Calculations on CsYP₂S₇ [P2₁/c, monoclinic] with r2SCAN+rVV10 yield an energy above hull (E_hull) of 0.0 meV per atom, a cohesive energy (E_coh) of 4.16 eV per atom and a mass per unit volume of 3.01 g/cm^3. With r2SCAN+U, we obtain for K2LiVCl6 [Fm-3m] an energy above hull (E_hull) of 11 meV per atom and a mass per unit volume of 2.43 g/cm^3.